Calculated properties

At the MACE-MPA-0 (machine-learned potential) level, Co2CaO6 (P-31m) (remark: doubtful: it relaxed to a cell whose proportions differ from the given one's by over 8%) shows a volume of the conventional unit cell (9 atoms) of 102.6 Å³ and a volume per atom of 11.40 Å³.

At the r2SCAN meta-GGA level, In2Li3Se4F (I-4m2) shows a volume of the conventional unit cell (Z = 2) of 443.0 Å³.

At the AM05 level, Ti3Co (Immm) shows a volume of the conventional unit cell of 114.8 Å³, a number of formula units Z of 2 and a volume per atom of 14.34 Å³.

According to r2SCAN+rVV10, FeGeS2 (C2/c) has a volume of the conventional unit cell of 1458 Å³, a number of formula units Z of 16 and a volume per atom of 22.78 Å³.

According to MS2, zinc-blende LuN has a volume of the conventional unit cell (8 atoms) of 130.9 Å³ and a volume per atom of 16.37 Å³.

According to r2SCAN+rVV10, Mo3Ir2Cu3 (R32) has a volume of the conventional unit cell (hexagonal axes, 24 atoms) of 332.7 Å³.

According to BLYP, TaAlO4 (P2/c) has a volume of the conventional unit cell of 127.5 Å³ and a number of atoms in the cell of 12.

According to DFT (PBEsol), GeO2 (Pna21) has a volume of the conventional unit cell (12 atoms) of 186.8 Å³.